DFT results

Task: estimate the r2SCAN result for monoclinic SnGe5Se6 [#10].
Answer: volume of the unit cell 276.2 Å³ and number of formula units Z 1

Task: estimate the PBE+D3(BJ) result for WSeS [P-6m2].
Answer: unit-cell volume 222.8 Å³ and number of formula units Z 4

Q: What does r2SCAN give for wurtsalt ZnZrN2 [P3m1]?
A: The unit cell volume is 49.20 Å³, the number of formula units Z is 1 and the volume per atom is 12.30 Å³.

Q: What does r²SCAN0 give for 2-MnP4?
A: The unit cell volume is 142.3 Å³ and the number of formula units Z is 2.